First-principles data

We ran r2SCAN on ZrCrN2 [P-3m1] (remark: not the ground state) and found that its cell volume V (4 atoms) is 43.16 Å³.
We ran GFN1-xTB (tight binding) on Sn2Si2CGe3 [Amm2] and found that its volume of the conventional unit cell (16 atoms) is 345.6 Å³.
When ordered W0.5Mo0.5Te2 [Pmma] is calculated with vdW-DF, the volume of the unit cell (12 atoms) is 351.8 Å³.
When V4Mn3Rh [P4/mmm] is calculated with r2SCAN, the cell volume (8 atoms) is 108.6 Å³.
When CsKMgPb [P21/m] is calculated with SCAN, the volume of the unit cell (8 atoms) is 350.8 Å³.
When Bi4MgO9 [P2/c] is calculated with HSE06, the unit cell volume (28 atoms) is 399.8 Å³ and the volume per atom is 14.28 Å³.
When Sn3Ge5 [P-43m] is calculated with CHGNet 0.3.0 (machine-learned potential), the unit-cell volume is 229.5 Å³ and the number of formula units Z is 1.
When CuCdGaS3 [Cm] is calculated with LDA, the conventional cell volume (Z = 2) is 238.9 Å³ and the volume per atom is 19.91 Å³.
When Ca2Pt2Cd [Immm] is calculated with PET-OMAD-S (machine-learned potential), the unit cell volume (10 atoms) is 217.3 Å³ and the volume per atom is 21.73 Å³.
We ran PBE on ZrTiS4 [Pmmn] (remark: doubtful) and found that its unit cell volume (12 atoms) is 310.3 Å³.
When La2GaGe2 [Immm] is calculated with r²SCAN+rVV10, the unit cell volume is 243.7 Å³ and the number of formula units Z is 2.
We ran r2SCAN on Ca2MgSe3 [Immm] and found that its volume of the conventional unit cell is 291.5 Å³, its number of formula units Z is 2 and its volume per atom is 24.29 Å³.